Simulation summary

compound & space group & system & functional & remark & result \\
\hline
fluorite CaF$_2$ & - & V$_\text{Ca}$–V$_\text{F}$ complex & r2SCAN meta-GGA & the host may rearrange around v_Ca–v_F(+2); a lower state of v_Ca–v_F(+2) may be missing; the host may rearrange around v_Ca(+1); a lower state of v_Ca(+1) may be missing & binding energy E$_b$ for (V$_\text{Ca}$–V$_\text{F}$)[2+] formed from V$_\text{Ca}$[+] + V$_\text{F}$[+] (> 0 is attractive) 0.07 eV \\
4H-SiC & - & Cl$_\text{C}$–C$_\text{i}$ complex & HSE06 hybrid DFT & Cl_C–C_i(0) has rearranged away from the named sites & binding energy E$_b$ for (Cl$_\text{C}$–C$_\text{i}$)[0] formed from Cl$_\text{C}$[0] + C$_\text{i}$[0] (> 0 is attractive) 3.95 eV \\
zinc-blende ZnSe & F-43m & N on Se's site next to N on Se's site & HSE06 hybrid DFT & - & binding energy E$_b$ for (N$_\text{Se}$–N$_\text{Se}$)[3+] formed from N$_\text{Se}$[-] + N$_\text{Se}$[-] + 5 h⁺ (> 0 is attractive) 3.50 eV; binding energy E$_b$ for (N$_\text{Se}$–N$_\text{Se}$)[2-] formed from N$_\text{Se}$[-] + N$_\text{Se}$[-] (> 0 is attractive) -0.57 eV \\
ZnGaInO$_4$ & No. 10 & Hf$_\text{In}$–V$_\text{In}$ complex, an ordered alloy & HSE06 hybrid DFT & Hf_In–v_In can rearrange into a lower defect & binding energy E$_b$ for (Hf$_\text{In}$–V$_\text{In}$)[-] formed from Hf$_\text{In}$[+] + V$_\text{In}$[2-] (> 0 is attractive) 1.17 eV; binding energy E$_b$ for (Hf$_\text{In}$–V$_\text{In}$)[2-] formed from Hf$_\text{In}$[+] + V$_\text{In}$[3-] (> 0 is attractive) 1.38 eV \\
monoclinic Ga$_2$O$_3$ & - & Ca$_\text{Ga}$–N$_\text{O}$ complex & HSE06 hybrid DFT & - & binding energy E$_b$ for Fermi level at the host's own trapped hole's level (> 0 is attractive) 0.81 eV; binding energy E$_b$ for n-type limit, E$_F$ = E$_c$ (> 0 is attractive) -0.98 eV; binding energy E$_b$ for neutral pair from neutral constituents (> 0 is attractive) 0.91 eV \\
α-Al$_2$O$_3$ & No. 167 & Hf$_\text{Al}$–N$_\text{O}$ complex & PBE0 & Hf_Al–N_O(+4) may not be converged & binding energy E$_b$ for (Hf$_\text{Al}$–N$_\text{O}$)[4+] formed from Hf$_\text{Al}$[+] + N$_\text{O}$[3+] (> 0 is attractive) -1.28 eV \\
w-AlN & - & Si$_\text{Al}$–N$_\text{i}$ complex & r2SCAN meta-GGA & - & binding energy E$_b$ for (Si$_\text{Al}$–N$_\text{i}$)[2+] formed from Si$_\text{Al}$[+] + N$_\text{i}$[+] (> 0 is attractive) -0.61 eV; binding energy E$_b$ for (Si$_\text{Al}$–N$_\text{i}$)[+] formed from Si$_\text{Al}$[+] + N$_\text{i}$[0] (> 0 is attractive) 0.28 eV; binding energy E$_b$ for (Si$_\text{Al}$–N$_\text{i}$)[0] formed from Si$_\text{Al}$[+] + N$_\text{i}$[-] (> 0 is attractive) 1.23 eV \\
MgO & Fm-3m & Sc on Mg's site next to Ti on Mg's site & PBE0 & - & binding energy E$_b$ for (Sc$_\text{Mg}$–Ti$_\text{Mg}$)[3+] formed from Sc$_\text{Mg}$[+] + Ti$_\text{Mg}$[2+] (> 0 is attractive) -0.89 eV; binding energy E$_b$ for (Sc$_\text{Mg}$–Ti$_\text{Mg}$)[2+] formed from Sc$_\text{Mg}$[+] + Ti$_\text{Mg}$[+] (> 0 is attractive) -0.41 eV; binding energy E$_b$ for (Sc$_\text{Mg}$–Ti$_\text{Mg}$)[+] formed from Sc$_\text{Mg}$[+] + Ti$_\text{Mg}$[0] (> 0 is attractive) 0.21 eV; binding energy E$_b$ for (Sc$_\text{Mg}$–Ti$_\text{Mg}$)[0] formed from Sc$_\text{Mg}$[0] + Ti$_\text{Mg}$[0] (> 0 is attractive) 0.80 eV \\
cubic BAs & No. 216 & V$_\text{As}$–V$_\text{B}$ complex & r2SCAN meta-GGA & v_As–v_B(-1) can rearrange into a lower defect; v_As–v_B can rearrange into a lower defect; v_As(0) can rearrange into a lower defect & binding energy E$_b$ for (V$_\text{As}$–V$_\text{B}$)[-] formed from V$_\text{As}$[0] + V$_\text{B}$[-] (> 0 is attractive) 2.40 eV \\
monoclinic ZrO$_2$ & No. 14 & Nb$_\text{Zr}$–Si$_\text{Zr}$ complex & PBE0 & some electrons of Si_Zr(-2) may be the host's own & binding energy E$_b$ for (Nb$_\text{Zr}$–Si$_\text{Zr}$)[3-] formed from Nb$_\text{Zr}$[-] + Si$_\text{Zr}$[2-] (> 0 is attractive) -0.17 eV \\
ferroelectric orthorhombic HfO$_2$ & - & Sr$_\text{Hf}$–Zr$_\text{Hf}$ complex & PBE0 & the host may rearrange around Sr_Hf–Zr_Hf(+1); the host may rearrange around Sr_Hf(+1) & binding energy E$_b$ for (Sr$_\text{Hf}$–Zr$_\text{Hf}$)[+] formed from Sr$_\text{Hf}$[+] + Zr$_\text{Hf}$[0] (> 0 is attractive) 0.02 eV \\
diamond-cubic Ge & - & As$_\text{Ge}$–H$_\text{i}$ complex & HSE06 hybrid DFT & - & binding energy E$_b$ for (As$_\text{Ge}$–H$_\text{i}$)[0] formed from As$_\text{Ge}$[+] + H$_\text{i}$[-] (> 0 is attractive) 0.90 eV \\
anatase (TiO$_2$) & - & V$_\text{O}$–V$_\text{Ti}$ complex & HSE06 hybrid DFT & - & binding energy E$_b$ for n-type limit, E$_F$ = E$_c$ (> 0 is attractive) 1.47 eV \\
2H-MoS$_2$ & No. 194 & Ti$_\text{Mo}$–H$_\text{i}$ complex & HSE06 hybrid DFT & - & binding energy E$_b$ for neutral pair from neutral constituents (> 0 is attractive) 1.48 eV \\
c-Si & - & Ge$_\text{Si}$–In$_\text{Si}$ complex & HSE06 hybrid DFT & - & binding energy E$_b$ for (Ge$_\text{Si}$–In$_\text{Si}$)[-] formed from Ge$_\text{Si}$[0] + In$_\text{Si}$[-] (> 0 is attractive) 0.03 eV \\
CuAu-type In$_{0.5}$Ga$_{0.5}$As & - & Si$_\text{In}$–Te$_\text{As}$ complex, an ordered alloy & r2SCAN meta-GGA & - & binding energy E$_b$ for (Si$_\text{In}$–Te$_\text{As}$)[2+] formed from Si$_\text{In}$[+] + Te$_\text{As}$[+] (> 0 is attractive) -0.42 eV \\